DFT results

Q: What does PBEsol give for the Li-Mg-Ga compound LiMg14Ga (Amm2)?
A: The volume of the conventional unit cell (Z = 2) is 692.7 Å³.

Task: estimate the r2SCAN result for Y2MnCoGe2C (Cm).
Answer: volume of the conventional unit cell 231.7 Å³ and number of atoms in the cell 14